Computed values

r²SCAN, harmonic run on zirconium niobium nitride ZrNb2N (P4/nmm, No. 129) finished: r2SCAN first phonon gap ω_top/ω_bottom (no gap = 1) = 1.78, vibrational zero-point energy at the r²SCAN level = 46.0 meV atom⁻¹, vibrational entropy S_vib at 298 K (r2SCAN) = 104.4 J/(mol K)
r²SCAN, harmonic run on C15 Zn2Zr (Fd-3m, No. 227) finished: r2SCAN first phonon gap ω_top/ω_bottom (no gap = 1) = 1, vibrational zero-point energy at the r²SCAN level = 27.9 meV atom⁻¹, vibrational entropy S_vib at 298 K (r2SCAN) = 103.2 J/(mol K)
r²SCAN, harmonic run on ZrTa2 (I4/mmm) finished: r2SCAN first phonon gap ω_top/ω_bottom (no gap = 1) = 1, vibrational zero-point energy at the r²SCAN level = 21.4 meV atom⁻¹, vibrational entropy S_vib at 298 K (r2SCAN) = 123.3 J/(mol K)
r²SCAN, harmonic run on In4HgP4S (R3m, No. 160) finished: r2SCAN first phonon gap ω_top/ω_bottom (no gap = 1) = 1.19, vibrational zero-point energy at the r²SCAN level = 35.8 meV atom⁻¹, vibrational entropy S_vib at 298 K (r2SCAN) = 346 J/(mol K)
r²SCAN, harmonic run on zirconium tungsten nitride ZrWN2 (Pnma, No. 62) finished: r2SCAN first phonon gap ω_top/ω_bottom (no gap = 1) = 1.32, vibrational zero-point energy at the r²SCAN level = 64.7 meV atom⁻¹, vibrational entropy S_vib at 298 K (r2SCAN) = 80.4 J/(mol K)
r²SCAN, harmonic run on MAX-phase SnHf2N finished: r2SCAN first phonon gap ω_top/ω_bottom (no gap = 1) = 2, vibrational zero-point energy at the r²SCAN level = 39.8 meV atom⁻¹, vibrational entropy S_vib at 298 K (r2SCAN) = 124.4 J/(mol K)
r²SCAN, harmonic run on KTb2CuTe4 (Cmcm) finished: r2SCAN first phonon gap ω_top/ω_bottom (no gap = 1) = 1, vibrational zero-point energy at the r²SCAN level = 18.4 meV atom⁻¹, vibrational entropy S_vib at 298 K (r2SCAN) = 368.8 J/(mol K)
r²SCAN, harmonic run on magnesium mercury cadmium sulfide Mg2HgCdS4 (I-42m, No. 121) finished: r2SCAN first phonon gap ω_top/ω_bottom (no gap = 1) = 1.04, vibrational zero-point energy at the r²SCAN level = 37.9 meV atom⁻¹, vibrational entropy S_vib at 298 K (r2SCAN) = 260.0 J/(mol K)
r²SCAN, harmonic run on intermetallic CoNiBe2 (Fm-3m, No. 225) finished: r2SCAN first phonon gap ω_top/ω_bottom (no gap = 1) = 1.69, vibrational zero-point energy at the r²SCAN level = 68.9 meV atom⁻¹, vibrational entropy S_vib at 298 K (r2SCAN) = 66.0 J/(mol K)
r²SCAN, harmonic run on Sc3Ni2Os4 (I41/amd) finished: r2SCAN first phonon gap ω_top/ω_bottom (no gap = 1) = 1.02, vibrational zero-point energy at the r²SCAN level = 31.0 meV atom⁻¹, vibrational entropy S_vib at 298 K (r2SCAN) = 297.9 J/(mol K)
r²SCAN, harmonic run on lanthanum tin nitride La3SnN2 (Pmmn, No. 59) finished: r2SCAN first phonon gap ω_top/ω_bottom (no gap = 1) = 1.3, vibrational zero-point energy at the r²SCAN level = 35.8 meV atom⁻¹, vibrational entropy S_vib at 298 K (r2SCAN) = 211.2 J/(mol K)
harmonic phonons (r²SCAN, with PBEsol+U's Born charges) run on MnLaSbO6 (Pna21, No. 33) finished: r2SCAN first phonon gap ω_top/ω_bottom (no gap = 1) = 1, vibrational zero-point energy at the r²SCAN level = 69.9 meV atom⁻¹, vibrational entropy S_vib at 298 K (r2SCAN) = 158.4 J/(mol K), harmonic heat capacity CV at 298 K (r2SCAN) = 168.3 J/(mol K), CV per unit volume at 298 K (r²SCAN, harmonic) = 2.557 MJ/(m³·K)